Calculated properties

- ZrNb5C4 (C2/m): DFT-r2SCAN elastic modulus c44 139 GPa, elastic modulus c55 71.7 GPa, elastic modulus c66 110 GPa, elastic modulus c15 -26.4 GPa, elastic modulus c25 3.0 GPa, elastic modulus c35 18.1 GPa
- NbCo4Al (F-43m), -1.5% uniaxial strain along [001]: DFT-HSE06 softest optical mode frequency at q = 0 (negative if unstable) -45.74 cm^-1
- tetragonal AlTc₂Zr₃ (No. 123): DFT-r2SCAN formation energy from the elements -0.5 eV/atom
- monoclinic GaInCdSe₂Te₂ (No. 5), pressurized to 1 GPa: DFT-r2SCAN average volume per atom 31 Å³/atom
- tetragonal Au₂MoNb₂ (No. 139): r2SCAN+SOC formation energy from the elements -0.2 eV/atom
- triclinic InAlCdSeTe₃ (No. 1): DFT-PBEsol formation energy from the elements -0.4 eV/atom
- CsTlBr2 (R-3m): DFT-HSE06 theoretical minimum direct band gap 4.27 eV, bandgap calculated with spin–orbit coupling (SOC) 3.83 eV, theoretical minimum direct band gap with spin-orbit coupling 4.03 eV
- cubic yttrium oxide, Hf at the Y position next to Si at the Y position (Hf_Y–Si_Y): DFT-r2SCAN binding energy Eb for Hf_Y• + Si_Y•• → (Hf_Y–Si_Y)••• (positive if bound) -0.26 eV, binding energy Eb for Hf_Y• + Si_Y• → (Hf_Y–Si_Y)•• (positive if bound) -0.07 eV, binding energy Eb for Hf_Y• + Si_Y′ → (Hf_Y–Si_Y)× (positive if bound) 0.56 eV, binding energy Eb for Hf_Y× + Si_Y′ → (Hf_Y–Si_Y)′ (positive if bound) 0.68 eV, binding energy Eb for Hf_Y′ + Si_Y′ → (Hf_Y–Si_Y)′′ (positive if bound) 0.71 eV